Calculated properties

Crystal, Space group, Case, Theory, Tensile surface stress averaged over directions [N/m]
Sc4CON2, "I4/mmm, no. 139", "(1 0 1) facet, half a plane of ScO termination above ScN", DFT (r2SCAN), 0.5
YRh3C, "Pm-3m, no. 221", "(1 1 1) facet, half a plane of C termination above YRh3", DFT (r2SCAN), 2.0
Sr2Ca3Sb4, P21/c, "(010) surface, ending in Sr over Ca", r2SCAN+rVV10, -0.2
Hf2Ta2C3, C2/m, "(001) surface, ending in Hf over C", DFT (r2SCAN), 2.4